tetragonal InTlTe<sub>2</sub> | PBEsol, with HSE06's band energies | acoustic scattering fraction of the p-type resistivity ρ<sub>ac</sub>/ρ (nearest 5%) 5 % | hole transport lifetime τ<sub>tr</sub> 19 fs | c-axis hole mobility (tetragonal, trigonal or hexagonal crystal) 35 cm² V⁻¹ s⁻¹ | μ<sub>p</sub> along the axis of maximum hole mobility, from full matrix elements 110 cm² V⁻¹ s⁻¹ | magnitude of the thermoelectric power α for hole doping of 10¹⁸ cm⁻³ within that model 420 uV/K | hole density-of-states effective mass (HSE06 bands) 0.51 m_0